When Co₃Ni₂ [C2/m] is calculated with r²SCAN+rVV10 (remark: another spin order may be lower), the total spin moment per formula unit is 6.81 μB.
When MgZnS₂ [I4̄2d] is calculated with r²SCAN+rVV10, the magnetic moment is 0.00 μB/formula unit.
We ran r²SCAN on Sr₃WN₄ [Pmn2₁] and found that its total magnetic moment is 0.00 μB per formula unit.
When Ba3AgNb2O9 [C2/m] is calculated with r²SCAN, the net moment is 0.00 μB/formula unit.